compound & symmetry & method & remark & net moment [μB/formula unit] \\
\hline
Heusler MnPd$_{2}$Sb & - & DFT-PBEsol & - & 4.25 \\
MnFe$_{5}$Ni$_{4}$ & Pmmm & DFT-HSE06 & another spin order may be lower & 22.26 \\
Fe$_{5}$Co$_{2}$Al & Pmma & DFT-r2SCAN & - & 17.17 \\
LaAuCo$_{2}$ & R3m & BLYP & another spin order may be lower & 2.57 \\
Hg$_{2}$SnF$_{6}$ & R$\bar{3}$ & DFT-HSE06 & - & 0.00 \\
In8C & Pmma & DFT-r2SCAN & - & 0.00 \\
NiCoO$_{2}$ & P4/mmm & r²SCAN+U+rVV10 & - & 0.00 \\
CoNiSi & F$\bar{4}$3m & DFT-PBEsol & doubtful; another spin order may be lower & 1.13 \\
BeB$_{2}$C$_{2}$ & Pmc2$_{1}$ & DFT-r2SCAN & - & 0.00 \\
HMnO$_{2}$ & Pmn2$_{1}$ & DFT-r2SCAN & not the ground state & 4.0 \\
LaThPd2P2 & P-3m1 & DFT-r2SCAN & - & 0.00 \\
Ni$_{2}$Bi & Fd$\bar{3}$m & DFT (LDA) & another spin order may be lower & 0.59 \\